DFT results

Rh₃P₃I₅Cl in #157; PET-MAD-S 1.6+D3(BJ) (machine-learned potential); lowest ω_opt(Γ) (< 0 if imaginary) 40.34 cm-1
monolayer ZrSe2 on Cu(111); r2SCAN+rVV10; work of adhesion W_adh for rigid separation 1.045 J/m²; equilibrium interlayer distance deq 2.344 Å; WF of the contact 4.909 eV; shift of the vacuum level caused by the 2D overlayer 0.066 eV
TiTcSn4 in I4/mcm, (102) surface; DFT-r2SCAN; electron work function 4.2 eV
Ba2LaSbO6 in C2/m, on the lattice of Ba2LaBiO6; DFT-PBEsol; lowest ω_opt(Γ) (< 0 if imaginary) 40.28 cm-1; relative permittivity εr (electronic contribution, averaged over directions) 4.414; directionally averaged long-wavelength refractive index 2.101
WCs₃F₇ in #127; r2SCAN+U; depth of the other spin channel's band edge below the valence band maximum 1.54 eV; opposite-spin conduction band edge above the CBM 0.95 eV
USiPO in #26; DFT-r2SCAN; volume per atom 19 Å3/atom
In₂ZnIr₂NiZr₃ in #38; DFT-r2SCAN; DOS at the Fermi level 0.63 per eV per atom
AlNaAsH in #186, +2% uniaxial strain along [11-20], other dimensions held; DFT-r2SCAN; low-frequency dielectric constant 10
FeCu7 in I4/mmm, on the lattice of FePd7; DFT-r2SCAN; net magnetization 0.4 μB per atom
Ba2CaSi2O6 in R-3m, (0001) surface, ending in Si over Ba, from the bulk band edges; DFT-HSE06; surface ionisation energy 5.8 eV
non-crystalline Ge₀.₂₉Se₀.₆₆S₀.₀₅; r2SCAN with HSE06's shift (remark: a learned potential made the glass); n (λ = 1550 nm) 2.401
NiSrF₆ in #166, Ni monovacancy (VNi); r2SCAN with HSE06 band edges (remark: further charges may be stable); PL FWHM (300 K, hole capture, initial charge -2) 0.48 eV
TiAlLiO₄ in #74; HSEsol; calculated minimum direct band gap 4.42 eV; volumetric mass density 3.63 g/cm^3; E_hull (compound itself excluded from the hull) 35 meV atom⁻¹
SnCrNaS₄ in #6; DFT-r2SCAN; ΔHf -1.0 eV/atom
CrP₂O₈ in #15; DFT-r2SCAN; site-averaged Cr spin moment (incl. induced contributions) 2 μB
C₃H₄CuN₃S in #14; r2SCAN+rVV10; elastic stiffness constant C44 15.6 GPa; elastic stiffness constant C55 21.9 GPa; elastic stiffness constant C66 14.5 GPa; elastic stiffness constant C15 -16.3 GPa; elastic stiffness constant C25 1.7 GPa; elastic stiffness constant C35 -15.4 GPa
NiScSb in #216, on the lattice of LuNiSb; r2SCANh; net magnetization 0.0 μB per atom
Sr3MgZn in Cmcm; DFT-r2SCAN; mean Bader charge on strontium atoms 1.03 e; mean Bader charge on magnesium atoms -1.37 e; mean Bader charge on zinc atoms -1.70 e
U₂BaN₄ in #227; DFT-r2SCAN; saturation magnetic polarisation Js 0.18 T
PaRb₂Br₄Cl₂ in #12; r2SCAN+rVV10; depth of the other spin channel's band edge below the valence band maximum 2.49 eV; opposite-spin conduction band edge above the CBM 0.45 eV
Lu15TaW7TcO48 in P1; DFT-r2SCAN (remark: the magnetic order is undecided); largest atomic magnetic moment 1.65 μB
Pb (100) deposited on AlGa₃N₄ (010) [wurtzite (11-20)]; r2SCAN+rVV10 with HSE06 band edges (remark: this method failed a lab check: a barrier's change between two metals on one substrate); Schottky barrier to the conduction band 1.58 eV; Schottky barrier to the valence band 2.15 eV
CoSr₃O₅ in #140; r2SCAN+U; mean Bader charge on strontium atoms 1.60 e; mean Bader charge on cobalt atoms 1.65 e; mean Bader charge on oxygen atoms -1.29 e
MnRb₃Br₇ in #127; r2SCAN+U+rVV10; 4p-projected electron count per Rb site in the occupied bands 6.0; centroid of the occupied Rb 4p PDOS (E_VBM = 0) -9.50 eV; 3d-projected electron count per Mn site in the occupied bands 5.2; centroid of the occupied Mn 3d PDOS (E_VBM = 0) -4.19 eV; 4p-projected electron count per Br site in the occupied bands 5.5; centroid of the occupied Br 4p PDOS (E_VBM = 0) -1.57 eV